* CsSc3O5 (P-6m2): r2SCAN volume of the unit cell 126.5 Å³, number of formula units Z 1
* TiMoSi4 (F222): PET-OMAD-S (machine-learned potential) unit cell volume (24 atoms) 323.8 Å³
* In2Sc3Ga2As7 (I4mm): PBEsol conventional cell volume 577.2 Å³, number of formula units Z 2
* Sc3O4 (Pm-3m): r2SCAN volume of the conventional unit cell (7 atoms) 80.29 Å³, volume per atom 11.47 Å³
* AlSiTe (R-3m): r2SCAN unit cell volume (hexagonal axes, Z = 6) 504.4 Å³, volume per atom 28.02 Å³
* Pd2Tl3 (P-3m1): r2SCAN unit cell volume (5 atoms) 111.2 Å³
* KTaSe3 (Cmc21): HSE06 cell volume V 585.8 Å³, number of atoms in the cell 20
* cubic perovskite BaNbO3: r2SCAN unit cell volume 68.87 Å³, number of atoms in the cell 5
* Cr4C5 (I4/m): HSE06 cell volume 151.9 Å³, number of formula units Z 2
* Cr3O5 (C2/c): HSE06 unit-cell volume (Z = 4) 312.3 Å³
* SiGa (I-4m2): PBEsol unit cell volume (4 atoms) 66.10 Å³
* KBH4 (P42/nmc): LDA cell volume 126.8 Å³, number of atoms in the cell 12, volume per atom 10.57 Å³